DFT results

Al8 Ca1 Cu4 (I4/mmm) was studied in DFT (PBEsol), where its cell volume V equals 391.6 Å³ and its number of formula units Z equals 2.
TiTaNbRu3 (Pmm2) was studied in DFT (PBEsol), where its unit cell volume equals 180.5 Å³ and its number of atoms in the cell equals 12.
Within DFT (r2SCAN), La2 Mo1 O6 (I-42m) is found to have a cell volume V (18 atoms) of 298.1 Å³ and a volume per atom of 16.56 Å³.
NaScSn (P4/nmm) was studied in DFT (r2SCAN), where its cell volume V equals 183.7 Å³ and its number of formula units Z equals 2.
Within SevenNet-0 (machine-learned potential), Na1 Nb1 O2 (P6_3/mmc) is found to have a unit cell volume of 90.23 Å³ and a number of atoms in the cell of 8.
Within AM05, Ga1 Lu1 O3 (R3c) is found to have a cell volume V (hexagonal axes) of 339.4 Å³, a number of atoms in the cell of 30 and a volume per atom of 11.31 Å³.
Al1 As1 C2 Hf4 (P-6m2) was studied in DFT (PBEsol), where its unit cell volume equals 127.0 Å³ and its number of formula units Z equals 1.
Within DFT (r2SCAN), Al5 Ga5 Os1 Ru4 (I4) is found to have a volume of the conventional unit cell (30 atoms) of 413.7 Å³ and a volume per atom of 13.79 Å³.
Cd3 S4 Se2 Zn3 (P3m1) was studied in DFT (r2SCAN), where its cell volume V equals 282.0 Å³, its number of atoms in the cell equals 12 and its volume per atom equals 23.50 Å³.
Co2 Fe3 (P4/mmm) was studied in DFT (PBEsol), where its volume of the unit cell (10 atoms) equals 110.1 Å³.
Cu1 Ga2 Hf2 (C2/m) was studied in DFT (r2SCAN), where its volume of the conventional unit cell equals 338.4 Å³ and its number of formula units Z equals 4.
Within DFT (r2SCAN), Hf5 In1 N4 (C2/m) is found to have a cell volume V (20 atoms) of 282.2 Å³.
Within r2SCANh, cubic perovskite BaZrO3 is found to have a volume of the conventional unit cell (5 atoms) of 73.90 Å³.
Within DFT (PBEsol), Hf4 Sc1 Ti1 (Amm2) is found to have a cell volume (12 atoms) of 251.0 Å³.
Within DFT (PBE), B2 N2 Sc1 Ti2 (R-3m) is found to have a cell volume (hexagonal axes, 21 atoms) of 202.0 Å³ and a volume per atom of 9.620 Å³.
Within HSEsol, Cl2 Nb1 S2 (C2/m) is found to have a unit cell volume of 461.8 Å³ and a number of formula units Z of 4.
Within DFT (r2SCAN), Al1 Au1 Ca1 Ga1 (Cmc2_1) is found to have a cell volume of 314.9 Å³ and a number of atoms in the cell of 16.
O3 U1 (P-3m1) was studied in r2SCAN+rVV10, where its unit cell volume (Z = 2) equals 109.8 Å³.
Within DFT (r2SCAN), Ir7 Mg4 Si6 (Im-3m) is found to have a unit cell volume (Z = 2) of 503.5 Å³ and a volume per atom of 14.81 Å³.
Ir3 Pt4 Rh1 Sc4 Zn4 (P-43m) was studied in DFT (r2SCAN), where its volume of the unit cell equals 245.4 Å³ and its number of atoms in the cell equals 16.
Within SevenNet-l3i5 (machine-learned potential), Ni2 Pt1 (P-3m1) is found to have a unit cell volume of 39.01 Å³ and a number of formula units Z of 1.
Within DFT (PBEsol), Ir1 Ru2 Ti4 (P-1) is found to have a unit cell volume of 201.7 Å³, a number of formula units Z of 2 and a volume per atom of 14.40 Å³.
L12 TiCo3 (Pm-3m) was studied in DFT (LDA) (remark: doubtful), where its conventional cell volume equals 42.38 Å³, its number of atoms in the cell equals 4 and its volume per atom equals 10.59 Å³.
Within hybrid DFT (HSE06), Al2TiO5 (Cm) is found to have a conventional cell volume (16 atoms) of 156.8 Å³.